{"compound": "tetragonal CaLaSe2", "space_group": "P4/mmm, no. 123", "method": "HSEsol+SOC", "density of states N(E) averaged over approximately E_F ± 0.2 eV [states/eV per atom]": 0.246, "mean Fermi speed [10⁵ m/s]": 9.075}
{"compound": "triclinic Sb8Se9S3", "space_group": "P-1, no. 2", "system": "point defect As_Se", "method": "r2SCAN+rVV10, against HSE06's band edges", "distance of the deepest charge transition level from the closer band edge [eV]": 0.64, "E_C − E_D [eV]": 0.85, "dopant acceptor ionization energy E_A − E_V [eV]": 0.64}
{"compound": "orthorhombic La3HfN4", "space_group": "Pmn2_1, no. 31", "method": "r²SCAN", "net magnetization [Bohr magnetons per atom]": 0.1}
{"compound": "rhombohedral SnGe2C", "space_group": "R3m, no. 160", "method": "SevenNet-l3i5 (machine-learned potential)", "V/N [Å3/atom]": 19}
{"compound": "P63mc CdS(0001)B on C2/c Bi2Se3O10(100), fit 2", "method": "r2SCAN+rVV10", "work of separation [J/m2]": 0.630, "shortest distance across the interface [Å]": 2.36, "dipole-induced potential shift at the interface [eV]": 0.211}
{"compound": "CaY5Mg6", "space_group": "Immm", "method": "r²SCAN", "number of 4d electrons per yttrium atom in filled states": 2.5, "centre of gravity of the occupied Y 4d states with respect to the Fermi energy [eV]": -1.07}
{"compound": "trigonal Sc2SeO6", "space_group": "P321, no. 150", "method": "r²SCAN", "energy above the convex hull [meV per atom]": 31, "cohesive energy [eV/atom]": 5.51, "mass density [g/cm3]": 4.42}
{"compound": "tetragonal Ca2Ni3RhSi4", "space_group": "P-4m2, no. 115", "method": "r²SCAN", "hyperbolic window width [eV]": 0.00, "mean interband ε″ (800–2500 nm)": 42}
{"compound": "monoclinic Mg8NiAu2", "space_group": "C2/m, no. 12", "method": "r²SCAN", "ε″ (interband, 3 eV)": 7.6, "ε″ (interband, 5 eV)": 2.4}
{"compound": "orthorhombic Y3O4Cl", "space_group": "Cmcm, no. 63", "system": "calculated at 600 K", "method": "r²SCAN", "upper cut-off frequency enclosing 50% of the integrated spectral thermal conductivity κ(ω) for 100 nm grains [cm^-1]": 130, "upper cut-off frequency enclosing 90% of the integrated spectral thermal conductivity κ(ω) for 100 nm grains [cm^-1]": 422}
{"compound": "orthorhombic germanium(II) oxide (GeO)", "space_group": "P2_12_12_1, no. 19", "method": "r²SCAN", "highest polar LO phonon frequency [cm^-1]": 662}
{"compound": "monoclinic KBaVS4", "space_group": "P2_1/m, no. 11", "method": "r2SCAN+rVV10", "energy above the convex hull [meV per atom]": 0.0, "cohesive energy [eV/atom]": 4.53, "mass density [g/cm3]": 3.09}
{"compound": "Pb2GeF8", "space_group": "C2/m", "method": "r²SCAN", "energy above the convex hull [meV per atom]": 8, "cohesive energy [eV/atom]": 4.15, "mass density [g/cm3]": 6.19, "formation energy E_f calculated with spin–orbit coupling (SOC) [eV/atom]": -2.573}
{"compound": "rhombohedral CmZrO4", "space_group": "R-3m, no. 166", "method": "r²SCAN", "energy above the convex hull [meV per atom]": 55, "cohesive energy [eV/atom]": 6.80, "mass density [g/cm3]": 9.25, "total magnetization [μB per formula unit]": 0.00, "formation energy E_f calculated with spin–orbit coupling (SOC) [eV/atom]": -3.356}
{"compound": "monoclinic YGeF7", "space_group": "P2_1/c, no. 14", "method": "r²SCAN", "electron Fröhlich coupling constant": 4.49, "polaron binding energy E_pol (electron) [meV]": 260, "m*_pol (electron) [mₑ]": 2.6, "average LO phonon energy [meV]": 54}
{"compound": "Ba2SeH2", "space_group": "I4/mmm", "system": "+0.5% biaxial strain in the (100) plane", "method": "r²SCAN", "remark": "without LO-TO splitting", "top zone-centre optical mode [cm^-1]": 850}